delafossite CuLaO2 by r2SCAN → weighted surface energy of the Wulff shape 0.62 J m-2, Wulff area fraction of the main facet family 95 %, particle flatness (Wulff model) 1, elongation ratio of the Wulff shape 1.68, particle sphericity from the Wulff construction 0.79, ΔEf (5 nm particle) -2.389 eV/atom
ScInS2 (P63/mmc) by r2SCAN → electron effective mass in the lightest direction 0.48 m_0, largest principal value of the conduction-band effective mass tensor 0.72 m_0, DOS effective mass of electrons mde 0.85 m_0, vertical energy gap from the conduction band edge to the next band up 0.60 eV, minimum CB to CB+1 separation ΔE_min around the CBM 0.37 eV, mh* along the lightest direction 0.15 m_0